Simulation summary

1. (110)-oriented orthorhombic Co2FeB surface [Pnma]: r²SCAN (remark: on (110), with the saddle 0.11 eV below the gas) dissociative adsorption barrier of gas-phase H2 (r2SCAN) 0 eV